Computed values

PBEsol run on AsCZr2 in P63/mmc, hexagonal, at the lattice parameters of Ti2CAs finished: DOS near EF (about ±0.2 eV) = 0.461 states/eV per atom
r2SCAN+rVV10 run on BiSnTe3Tl in P21/m, monoclinic finished: Vzz at the Tl nucleus = 12.2 ×10²¹ V/m², ηQ(Tl) = 0.67, Vzz at the Bi nucleus = -12.7 ×10²¹ V/m², ηQ(Bi) = 0.27, absolute value of the nuclear quadrupole coupling constant of bismuth = 130 MHz, highest Bi NQR frequency = 21.5 MHz
AM05 run on FeHf3 in Pm-3n, cubic (remark: not the ground state) finished: DOS near EF (about ±0.2 eV) = 1.452 states/eV per atom, spin polarization ratio near the Fermi energy = -13.32 %, maximum local spin moment = 1.254 Bohr magnetons
r2SCAN run on ordered Mg0.875Cd0.0625Zn0.0625O in Pmmm, orthorhombic finished: shear modulus G = 119 GPa, Young's modulus E = 288 GPa, Poisson coefficient = 0.21, density ρ = 4.17 g/cm^3, bulk modulus (K) = 166 GPa, universal anisotropy index A^U = 0.16
r2SCAN run on Pr2O2Se in P-3m1, at 300 K finished: frequency at which the normalised accumulated lattice thermal conductivity reaches 50% = 77 1/cm, frequency at which the normalised accumulated lattice thermal conductivity reaches 90% = 126 1/cm
r2SCAN run on LaO12Sr3Ta3 in R3m, rhombohedral finished: formation energy per atom = -3.36 eV atom⁻¹
HSE03 run on Al2MoNi in Fm-3m, cubic, (001) in-plane biaxial strain of +2% finished: frequency of the lowest Γ-point optical mode (negative values denote imaginary frequencies) = 177.7 1/cm
r2SCAN+rVV10 run on BaCaPCl in R3m finished: energy above hull (E_hull) = 44 meV/atom, cohesion energy = 4.27 eV atom⁻¹, density ρ = 3.40 g/cm^3
r2SCAN + spin-orbit coupling run on FeNb2PdSn2 in I-42d, tetragonal, conduction electrons (remark: The undoped crystal's own electrons and holes change the coefficient by 10 μV/K or more up to 10¹⁸ per cm³ at 600 K and up to 10¹⁹ at 900 K, and the second set's often at heavier doping and lower temperature too. Those values hang on the gap, and on giving electrons and holes the same relaxation time. HSE06 gives these bands a gap of 0.81 eV) finished: S (600 K, doping 1e+18 cm⁻³) = -446 uV/K, S (600 K, doping 1e+19 cm⁻³) = -475 uV/K, S (600 K, doping 1e+20 cm⁻³) = -286 uV/K, S (600 K, doping 1e+21 cm⁻³) = -119 uV/K
r2SCAN run on CuInS3Ti in Cmcm, orthorhombic finished: reflectance at a wavelength of 450 nm = 35 %, reflectance at a wavelength of 550 nm = 43 %, reflectance at a wavelength of 633 nm = 47 %, reflectance at a wavelength of 650 nm = 47 %
r2SCAN+rVV10 run on AmCl6Fr2K in Fm-3m, cubic finished: energy above hull (E_hull) = 12 meV/atom, density ρ = 4.40 g/cm^3, E_form (SOC) = -2.377 eV atom⁻¹
r2SCAN run on CuPdY2 in P21/m, monoclinic finished: average Y Bader charge = 1.58 e, average Pd Bader charge = -1.86 e, average Cu Bader charge = -1.30 e
r2SCAN+rVV10 run on Bi2ScSr2 in Ibam, orthorhombic finished: average Sr Bader charge = 1.38 e, average Sc Bader charge = 1.21 e, average Bi Bader charge = -1.98 e
r2SCAN + spin-orbit coupling run on Fe2AuAl3 in P4/mmm finished: magnetic anisotropy constant K = 1.17 MJ/m³, magnetic anisotropy ΔE = 0.29 meV per magnetic atom
r2SCAN run on F4Fr2O2Te in C2/m, monoclinic finished: second-order elastic constant C44 = 10.4 GPa, second-order elastic constant C55 = 10.2 GPa, second-order elastic constant C66 = 12.8 GPa, second-order elastic constant C15 = -1.8 GPa, second-order elastic constant C25 = 5.8 GPa, second-order elastic constant C35 = 1.0 GPa
r2SCAN run on La2YAlC in P4/mmm finished: formation energy per atom = -0.33 eV atom⁻¹
r2SCAN run on SbAuNiSn in P3m1 finished: bulk resistivity × MFP, basal plane = 10.32 10⁻¹⁶ Ω m², c-axis resistivity–mean free path product = 17.08 10⁻¹⁶ Ω m²
r2SCAN run on Ba2AgAu3 in Fmmm finished: plasma energy ħω_p = 3.93 eV, Fermi velocity vF (rms) = 7.64 ×10⁵ m/s, ρ·λ = 25.1 ×10⁻¹⁶ Ω m², ωp,min = 3.13 eV, highest plasma frequency ωp in any direction = 4.34 eV, ρ0λ along the best axis = 20.9 ×10⁻¹⁶ Ω m²
r2SCAN run on Fe5B2As in I4/mcm finished: N_3d(EF) of Fe in states/(eV·Fe atom) = 0.58, N_2p(EF) of B in states/(eV·B atom) = 0.091, N_4s(EF) of As in states/(eV·As atom) = 0.023, N_4p(EF) of As in states/(eV·As atom) = 0.11
LDA run on Sc2Te3 in R-3c, rhombohedral (remark: doubtful: it includes the strain energy of another functional's geometry) finished: formation energy per atom = -1.20 eV atom⁻¹
r2SCAN+rVV10 run on SSeSi in C2/m, monoclinic finished: magnetic moment = 0.00 μB/atom
r2SCAN run on Ni5Rh6V in Immm, orthorhombic finished: Vzz at the V nucleus = 0.56 ×10²¹ V/m², ηQ(V) = 0.05, absolute value of the nuclear quadrupole coupling constant of vanadium = 0.710 MHz, highest V NQR frequency = 0.152 MHz
r2SCAN+rVV10 shifted to the HSE06 gap run on Pr2S2Te in P-3m1, trigonal (remark: 4f levels left out) finished: calculated offset of the absorption onset above the band gap = 0.49 eV, optical absorption edge at 10 μm⁻¹ (direct transitions only) = 3.24 eV, α_direct at λ = 589 nm = 0.00 per μm, ideal solar cell efficiency for a 0.5 μm thick absorber with direct absorption only = 5.1 %
HSE06 run on ordered Sn1.5GeSi0.5N4 in R3m, rhombohedral finished: calculated band gap = 2.06 eV
r2SCAN run on MgCu2-type SrAl2 in Fd-3m finished: intrinsic resistivity at 300 K = 17.0 uOhm cm
r2SCAN run on ordered RbHg0.5Zn0.5F3 in Fm-3m, cubic finished: F 2p orbital occupancy per atom = 5.8, F 2p-band center vs. VBM (occupied states) = -2.73 eV
r2SCAN with HSE06 band edges run on ordered Hf0.875Zr0.125O2 in P-1, triclinic, missing O atom (V_O), Wyckoff 2i, at 0.24 0.95 0.36 in direct coordinates (remark: further charges may be stable) finished: ZPL for capture of a valence-band hole (initial charge state +1) = 3.43 eV, reorganisation energy λ for hole capture by a centre of charge +1 = 1.09 eV, avg. phonon energy (h⁺ capture at q = +1) = 52 meV, lower bound on the Huang–Rhys factor S for hole capture in charge state +1 = 21.0, luminescence peak if a centre of charge +1 captures a hole radiatively = 2.34 eV
r2SCAN run on Ca2MgSi2O7 in P-421m (remark: signs depend on the cell's orientation) finished: d14 coefficient for second-harmonic generation = 0.07 pm/V
r2SCAN run on Al3C3W2Zr4 in C2/c, monoclinic finished: Fermi-level DOS including spin-orbit effects = 0.32 per eV per atom, atomisation energy per atom including spin-orbit effects = 6.53 eV atom⁻¹
r2SCAN+U run on Ca5ClCr3O12 in P63, hexagonal, evaluated at temperature T = 300 K finished: median phonon mean free path for heat conduction = 7.3 nm, thermal-conductivity-weighted median phonon group velocity = 2.6 km s⁻¹, median heat-carrier lifetime = 2.9 ps
r2SCAN + spin-orbit coupling run on AgHg2RhF8 in P2/m finished: hole-band spin splitting = 0.00 meV, valence-band spin-splitting coefficient α = 0.00 eV Å, conduction-band spin splitting = 0.00 meV, k-linear conduction-band spin-splitting coefficient = 0.00 eV Å
rVV10 run on ordered SnTe0.75S0.5Se0.75 in Cm, monoclinic (remark: doubtful: the cell and its end members may not have kept one structure) finished: energy relative to the composition-weighted average of Sn4S5Se3 and Sn4Te5Se3 in their P3m1 forms = 23.39 meV/atom